First-principles data

Compound & Space group & Method & Cell volume V [Å³] & Number of formula units Z \\
\hline
BiSeCl & Pnma & r2SCAN+rVV10 & 318.8 & 4 \\